formula; space group; theory; result
BaNiH6; R-3m; r2SCAN; "average net Bader charge per Ba atom 1.57 e; average net Bader charge per Ni atom 0.37 e; average net Bader charge per H atom -0.32 e"
Ca2Ni4RhAs3; P-4m2; r2SCAN; "shortest Ni–As distance 2.32 Å; shortest Ni–Rh distance 2.41 Å; shortest Ca–Ni distance 3.08 Å"